DFT results

When monoclinic LiPbRu2O8 in C2/m is calculated with r2SCAN meta-GGA, the formation energy is -1.08 eV/atom.

When hexagonal W2PN in P-6m2 is calculated with r2SCAN meta-GGA, the formation energy is -0.18 eV/atom.

We ran r2SCAN meta-GGA on orthorhombic Ti3SeS in Cmcm and found that its formation energy is -1.17 eV/atom.

We ran MS0 on monoclinic KIn3F4 in Pm and found that its formation energy is -1.90 eV/atom.

When Ga2Al2N3As in Cmm2 is calculated with PET-OMAD-S (machine-learned potential), the formation energy is -0.57 eV/atom.

We ran mBEEF on monoclinic AgPtCu2 in P2/m (3 + 3 superlattice) (remark: doubtful: it includes the strain energy of another functional's geometry) and found that its formation energy is -0.01 eV/atom.

When monoclinic Mg3Y4Co2 in P2/m is calculated with r2SCAN meta-GGA, the formation energy is -0.10 eV/atom.

We ran MS-PBEl on orthorhombic TaWNi in Ima2 and found that its formation energy is -0.10 eV/atom.